Task: estimate the r2SCAN+rVV10 result for La4GaBiO (space group Cmcm).
Answer: total magnetic moment per formula unit 1.5 Bohr magnetons

Q: What does r2SCAN+rVV10 give for zinc-blende MnS (remark: in its own antiferromagnetic order)?
A: The total magnetic moment per formula unit is 0.00 Bohr magnetons.

Q: What does GGA-PBE give for Li2BaAs2 (space group No. 139)?
A: The total magnetic moment per formula unit is 0.00 Bohr magnetons.

Q: What does r2SCAN+U give for Rb2NiOsO6 (space group No. 164)?
A: The total magnetic moment per formula unit is 0.00 Bohr magnetons.

Task: estimate the r²SCAN result for Ta3VMo (space group No. 12).
Answer: total magnetic moment per formula unit 0.00 Bohr magnetons

Task: estimate the r²SCAN result for Li2CuP (space group No. 194).
Answer: total magnetic moment per formula unit 0.00 Bohr magnetons

Task: estimate the r²SCAN result for SrRuO3 (space group No. 74).
Answer: total magnetic moment per formula unit 2.0 Bohr magnetons

Q: What does r2SCAN+U give for MnScTiO4 (space group C2/c)?
A: The total magnetic moment per formula unit is 0.00 Bohr magnetons.

Q: What does r²SCAN give for BaPd4P2 (space group No. 65)?
A: The total magnetic moment per formula unit is 0.00 Bohr magnetons.

Q: What does r²SCAN give for YScMg3 (space group No. 2)?
A: The total magnetic moment per formula unit is 0.49 Bohr magnetons.

Q: What does r²SCAN give for Ra2FeTiO6 (space group No. 166)?
A: The total magnetic moment per formula unit is 0.00 Bohr magnetons.

Q: What does r²SCAN give for YNiC2 (space group No. 38)?
A: The total magnetic moment per formula unit is 0.00 Bohr magnetons.

Q: What does r²SCAN give for K3NbH6 (space group P21/c)?
A: The total magnetic moment per formula unit is 0.00 Bohr magnetons.

Task: estimate the r²SCAN result for Ba6Rh5O15 (space group No. 155).
Answer: total magnetic moment per formula unit 0.00 Bohr magnetons

Q: What does r²SCAN give for Cs2BeTiO4 (space group No. 44)?
A: The total magnetic moment per formula unit is 0.00 Bohr magnetons.

Task: estimate the r²SCAN result for SnReS4 (space group No. 74) (remark: another spin order may be lower).
Answer: total magnetic moment per formula unit 0.92 Bohr magnetons

Q: What does PBE0 give for K3Ta(O2)4 (space group No. 121)?
A: The total magnetic moment per formula unit is 0.00 Bohr magnetons.

Task: estimate the PBE+U result for Sr3Mn2O7 (space group No. 139).
Answer: total magnetic moment per formula unit 0.00 Bohr magnetons

Q: What does r2SCAN+rVV10 give for V2O5 (space group No. 189)?
A: The total magnetic moment per formula unit is 0.00 Bohr magnetons.

Task: estimate the GGA-PBEsol result for CsLiIrCl6 (space group No. 149) (remark: another spin order may be lower).
Answer: total magnetic moment per formula unit 1.00 Bohr magnetons

Q: What does r²SCAN give for VW4C4N (space group No. 156)?
A: The total magnetic moment per formula unit is 0.00 Bohr magnetons.

Task: estimate the r²SCAN result for Ni4Pb3Sn (space group No. 59).
Answer: total magnetic moment per formula unit 0.00 Bohr magnetons

Q: What does HSE give for LaGd7Ni8O16 (space group No. 2) (remark: the magnetic order is undecided)?
A: The total magnetic moment per formula unit is 7.00 Bohr magnetons.

Task: estimate the PBE+U result for alpha-Mn3O4 (remark: in its own antiferromagnetic order).
Answer: total magnetic moment per formula unit 0.00 Bohr magnetons